First-principles data

With HSE06 + SOC, we obtain for Ag₂ZnSnTeS₃ (No. 8) an undoped Seebeck coefficient at 600 K of -437 uV/K and an undoped Seebeck coefficient at 900 K of -288 uV/K.
Calculations on AgBiZrS₄ (No. 74) with HSE06 + SOC yield an undoped Seebeck coefficient at 900 K of 75 uV/K.
With r2SCAN + SOC, we obtain for ZrP₂ (No. 62) (remark: The undoped crystal's own electrons and holes change the coefficient by 10 μV/K or more up to 10²¹ per cm³ at 300 K, up to 10²¹ at 600 K and up to 10²¹ at 900 K, and the second set's often at heavier doping and lower temperature too. Those values, of which some even have their sign reversed, hang on the overlap, and on giving electrons and holes the same relaxation time. r2SCAN can close a real gap. HSE06 gives these bands no gap) an undoped Seebeck coefficient at 900 K of -14 uV/K.
Calculations on SrSnTe2 (P4/mmm) with HSE06 + SOC yield an undoped thermopower at 300 K with ∇T along a of 157 uV/K, an undoped thermopower at 600 K with ∇T along a of 112 uV/K, an undoped thermopower at 900 K with ∇T along a of 88 uV/K, an intrinsic Scc(300 K) of 27 uV/K, an intrinsic Scc(600 K) of -19 uV/K and an intrinsic Scc(900 K) of -64 uV/K.
Calculations on costibite (CoSbS) with HSE06 + SOC yield an intrinsic Scc(300 K) of 146 uV/K, an intrinsic Scc(600 K) of 77 uV/K and an intrinsic Scc(900 K) of 44 uV/K.
Calculations on GeSe (No. 166) with r2SCAN + SOC (remark: The undoped crystal's own electrons and holes change the coefficient by 10 μV/K or more up to 10¹⁹ per cm³ at 300 K, up to 10²⁰ at 600 K and up to 10²⁰ at 900 K, and the second set's often at heavier doping and lower temperature too. Those values, of which some even have their sign reversed, hang on the gap, and on giving electrons and holes the same relaxation time. r2SCAN usually makes a gap too narrow. HSE06 gives these bands a gap of 0.23 eV) yield an undoped Seebeck coefficient at 300 K of -136 uV/K, an undoped Seebeck coefficient at 600 K of -93 uV/K and an undoped Seebeck coefficient at 900 K of -77 uV/K.
Calculations on CuMgInTe₃ (No. 8) with HSE06 + SOC yield an undoped Seebeck coefficient at 600 K of -587 uV/K and an undoped Seebeck coefficient at 900 K of -355 uV/K.
With r2SCAN + SOC, we obtain for ordered Hg₀.₂₅Cd₀.₇₅S (No. 31) an undoped thermopower at 900 K with ∇T along a of -481 uV/K, a Seebeck tensor component Sbb at 900 K without doping of -477 uV/K and an intrinsic Scc(900 K) of -504 uV/K.
With HSE06 + SOC, we obtain for Ag₂CdSiSe₂S₂ (No. 42) an undoped Seebeck coefficient at 900 K of -579 uV/K.
Calculations on In₄Te₃ (No. 58) with HSE06 + SOC yield an undoped thermopower at 300 K with ∇T along a of -471 uV/K, an undoped thermopower at 600 K with ∇T along a of -315 uV/K, an undoped thermopower at 900 K with ∇T along a of -296 uV/K, a Seebeck tensor component Sbb at 300 K without doping of 269 uV/K and a Seebeck tensor component Sbb at 600 K without doping of 98 uV/K.
With HSE06 + SOC, we obtain for Ag₄Bi₃InS₈ (No. 166) an undoped Seebeck coefficient at 300 K of 24 uV/K, an undoped Seebeck coefficient at 600 K of 23 uV/K and an undoped Seebeck coefficient at 900 K of 24 uV/K.
With HSE06 + SOC, we obtain for Bi₂TeSe₂ (No. 160) an undoped thermopower at 300 K with ∇T along a of -39 uV/K and an intrinsic Scc(900 K) of 147 uV/K.